Computed values

Crystal & Symmetry & Case & Method & Remark & Result \\
\hline
La2Co3NiP4 & P-4m2 & - & r2SCAN & - & worst-axis ρ0λ 103 ×10⁻¹⁶ Ω m² \\
C4H10Hg2O6P2 & P21/c & - & r²SCAN+rVV10 & - & P-site Vzz 3.53 ×10²¹ V/m²; EFG asymmetry parameter η at the P site 0.56 \\
ZnInPS & R3m & - & r²SCAN + spin-orbit coupling & - & undoped Seebeck coefficient α at 600 K (scattering rate ∝ DOS) -1003 μV K⁻¹; undoped Seebeck coefficient α at 900 K (scattering rate ∝ DOS) -676 μV K⁻¹ \\
La3Ag9Zn2 & Immm & - & r2SCAN & - & C_abs/V of a small sphere in water (400–700 nm) 29 μm²/μm³; C_abs/V of a small sphere in water (700–1350 nm) 4.6 μm²/μm³ \\
NiSiO3 & R-3 & -0.75% uniaxial strain along [0001] & rigid-ion Morse (force field) & - & lowest zone-centre optic mode frequency (negative when imaginary) 170.7 cm⁻¹ \\
chromyl fluoride & P21/c & - & r²SCAN+rVV10 & - & Cr root mean square displacement (1D RMSD) at 0 K 0.047 Å; O root mean square displacement (1D RMSD) at 0 K 0.072 Å; F root mean square displacement (1D RMSD) at 0 K 0.065 Å \\
AgMn5Cl12 & C2/m & - & r²SCAN+U+rVV10 & - & formation energy per atom -1.44 eV atom⁻¹ \\
B2 RhAl & Pm-3m & at 300 K & r2SCAN & - & median mean free path Λ of thermal energy carriers 50 nm; median velocity of the phonons responsible for heat conduction 3.1 km/s; median lifetime of heat-carrying phonons 15 ps \\
C7H8O3S & P212121 & - & r²SCAN+rVV10 & - & S-site Vzz 16.7 ×10²¹ V/m²; EFG asymmetry parameter η at the S site 0.72; magnitude of the S quadrupole coupling constant 28.0 MHz; highest ν_NQR(S) 15.2 MHz \\
Ba2ZnF7 & C2/c & - & HSE06 & - & calculated band gap 0.00 eV \\
Sr2TaN3 & Cmc21 & lithium replacing strontium (LiSr) & HSE06 & further charges may be stable & (−/0) level relative to the valence band maximum 0.55 eV; (−/0) level's depth below the conduction band minimum 2.73 eV \\
Fr2KCeF6 & Fm-3m & - & r²SCAN+U & - & density-of-states mass of conduction electrons 0.36 m_0; Nc at 300 K 5.3e+18 cm⁻³; splitting between the lowest CB and the next like-spin CB 0.33 eV; exchange splitting between the conduction band minima of the two spin channels 0.02 eV; hole density-of-states effective mass 29 m_0; valence-band effective DOS at 300 K 3.9e+21 cm⁻³ \\